Simulation summary

crystal & space group & theory & result \\
\hline
ErGa3 & Pm-3m & r2SCAN & orientationally averaged coefficient of linear thermal expansion αL at room temperature from fully quasiharmonic r²SCAN calculations 20.4 ppm/K; degree of cancellation of the positive thermal expansivity contribution by negative-γ phonon modes at room temperature (r2SCAN meta-GGA) 0.0 %; (∂T/∂P)_S at room temperature (r2SCAN) 7.4 K/GPa \\
PbNbS2 & P63/mmc, hexagonal & PBEsol with the coupling to phonons & electronic specific heat coefficient γ 3.17 mJ/(mol K²) \\